Calculated properties

formula & system & theory & change of the cell's net moment with one H atom added [μB] \\
\hline
chalcopyrite AgAlTe$_{2}$ & H interstitial ($\mathrm{H_{i}}$) & r2SCAN+rVV10 & 0.00 \\